{"compound": "wurtzite MgTe", "space_group": "P63mc", "system": "holes", "method": "HSE06 + SOC", "(PF/τ)_max (300 K) [×10¹⁰ W/(m K² s)]": 7.2, "(PF/τ)_max (600 K) [×10¹⁰ W/(m K² s)]": 20, "(PF/τ)_max (900 K) [×10¹⁰ W/(m K² s)]": 34}
{"compound": "lanthanum tungsten oxide La2W3O12", "space_group": "C2/c", "system": "CB electrons", "method": "r2SCAN + SOC", "(PF/τ)_max (300 K) [×10¹⁰ W/(m K² s)]": 4.6, "(PF/τ)_max (600 K) [×10¹⁰ W/(m K² s)]": 6.3, "(PF/τ)_max (900 K) [×10¹⁰ W/(m K² s)]": 6.6}